Computed values

Task: estimate the r²SCAN result for the C interstitial (C_i) in tetragonal TaTe4 in P4/ncc.
Answer: binding energy of a single interstitial C atom -2.76 eV, volume change on inserting one C atom 8.7 Å^3 and total magnetic moment of the cell with one extra C atom relative to the pristine cell 0.00 μB